Calculated properties

| crystal | symmetry | method | phonon entropy at 50 K [J/(mol K)] | phonon entropy at 100 K [J/(mol K)] | phonon entropy at 200 K [J/(mol K)] | phonon entropy at 298 K [J/(mol K)] | phonon entropy at 600 K [J/(mol K)] | phonon entropy at 1000 K [J/(mol K)] | measured |
|---|---|---|---|---|---|---|---|---|---|
| Ba3MnHf2O9 | P-3m1 | r2SCAN+U | 22 | 90 | 228 | 340 | 574 | 759 | - |
| cubic Ca1 Cu3 Fe2 O12 Sb2 | Pn-3, cubic | r2SCAN+U | 14 | 76 | 230 | 366 | 668 | 910 | - |
| rhombohedral Cs1 H3 Mg1 | R-3m, rhombohedral | r²SCAN | 15.0 | 35.5 | 66.0 | 90.5 | 152.0 | 208.0 | - |
| tetragonal In2 Se3 | I4_1md, tetragonal | r2SCAN+rVV10 | 46.0 | 95.5 | 167.5 | 214.0 | 299.0 | 362.5 | In2 Se3 (hexagonal): standard entropy 201.3 J/(mol K) (298 K) |
| monoclinic Ba1 Ca1 O12 P4 | P2_1/c, monoclinic | r²SCAN | 31 | 92 | 214 | 317 | 554 | 760 | - |
| tetragonal Ag1 Al1 Mg2 Se4 | I-42m, tetragonal | r2SCAN+rVV10 | 44.8 | 108.8 | 208.8 | 279.2 | 412.8 | 513.6 | - |
| LiAlSi4O10 petalite | - | r²SCAN | 19 | 59 | 149 | 234 | 440 | 622 | LiAlSi4O10 (petalite): standard entropy 233.2 J/(mol K) (298.15 K) |
| monoclinic Co1 Nb1 O4 | C2/m, monoclinic | r2SCAN+U | 3.0 | 15.6 | 53.4 | 90.0 | 175.2 | 247.2 | - |
| orthorhombic Ga1 Mg1 Mo1 O4 | Imma, orthorhombic | r2SCAN+U | 3.5 | 20.3 | 67.2 | 112.7 | 216.3 | 301.0 | - |
| monoclinic As3 Mg2 P1 Sn2 | C2, monoclinic | r2SCAN+rVV10 | 34.4 | 92.8 | 192.0 | 262.4 | 395.2 | 496.0 | - |
| RuO(PO4) | C2/c | r²SCAN | 5.6 | 22.4 | 65.8 | 105.7 | 200.2 | 281.4 | - |
| CsCl-type CoSi | Pm-3m | r²SCAN | 1.2 | 8.4 | 28.2 | 44.2 | 76.6 | 101.6 | CoSi (P213): standard entropy 10.3 cal/(mol K) (single crystal, 298 K) |
| hexagonal Se1 Sn3 Zr5 | P6_3/mcm, hexagonal | r²SCAN | 28.8 | 106.2 | 232.2 | 315.0 | 468.0 | 582.3 | - |
| rhombohedral B1 Se3 V1 | R-3, rhombohedral | r2SCAN+rVV10 | 12.5 | 44.5 | 101.5 | 142.0 | 222.0 | 284.0 | - |
| stibivanite (VSb2O5) | C2/c | r2SCAN+U | 20.8 | 56.8 | 124.8 | 180.0 | 299.2 | 396.0 | - |
| B2 SmTl | - | r²SCAN | 26.8 | 54.8 | 87.4 | 107.0 | 141.6 | 167.0 | - |